First-principles data

## zinc-blende ZnSe (F-43m), Li on Zn's site next to N on Se's site
r2SCAN results
E_bind for Li(Zn)⁻ + N(Se)⁻ → (Li(Zn)–N(Se))²⁻ (energy released on pairing): -0.58 eV

## MgIr2 (P63/mmc), (10-10) surface, 8.9 Å film
r²SCAN+SOC results
remark: doubtful: it includes the strain energy of another functional's geometry
E_surf: 1.96 J/m²